{"compound": "BaMg2RhH8", "space_group": "No. 47", "method": "r2SCAN", "unit cell volume (Z = 1) [Å³]": 137.0, "volume per atom [Å³]": 11.42}
{"compound": "In5GaAs3Sb3", "space_group": "No. 25", "method": "SevenNet-l3i5 (machine-learned potential)", "unit cell volume [Å³]": 382.9, "number of atoms in the cell": 12}
{"compound": "Rh2TeO6", "space_group": "No. 58", "method": "r2SCAN", "cell volume (18 atoms) [Å³]": 194.8}
{"compound": "LiSc2O3", "space_group": "No. 194", "method": "r2SCAN", "cell volume V [Å³]": 127.3, "number of formula units Z": 2}